First-principles data

| Compound | Symmetry | Functional | Result |
|---|---|---|---|
| CsP | P2_12_12_1, no. 19 | r2SCAN+rVV10 | cell volume V (16 atoms) 544.6 Å³ |
| Ni3Sn2Sb | P4/mmm, no. 123 | PBEsol | conventional cell volume 96.35 Å³; number of formula units Z 1; volume per atom 16.06 Å³ |
| LiLaV2O7 | I-4m2, no. 119 | PBEsol+U | unit-cell volume 257.8 Å³; number of formula units Z 2 |
| famatinite Cu3SbS4 | I-42m, no. 121 | r²SCAN | unit cell volume 309.9 Å³; number of atoms in the cell 16; volume per atom 19.37 Å³ |
| Cd2Sn2BiAs3 | C2, no. 5 | SOGGA | unit cell volume (Z = 2) 474.8 Å³ |
| Pt3Bi2S2 | I2_13, no. 199 | PBE | unit cell volume (Z = 4) 628.9 Å³; volume per atom 22.46 Å³ |
| Sc5GeSi2 | Cmcm | r²SCAN | unit cell volume 633.6 Å³; number of atoms in the cell 32 |
| Cu2Ag2In | Cm, no. 8 | SG4 | unit cell volume 154.0 Å³; number of atoms in the cell 10 |
| ordered Sn0.25Si0.25Ge0.5 | I2_12_12_1, no. 24 | PET-MAD-S 1.6 (machine-learned potential) | cell volume V 399.6 Å³; number of atoms in the cell 16 |
| LaCuGe | P-6m2, no. 187 | r²SCAN | volume of the unit cell (Z = 1) 66.12 Å³; volume per atom 22.04 Å³ |
| Hf3ZrO8 | Cmmm | r²SCAN | volume of the unit cell (24 atoms) 257.3 Å³ |
| TaNb5AsP5 | Cm, no. 8 | PBEsol | volume of the conventional unit cell (Z = 2) 379.1 Å³ |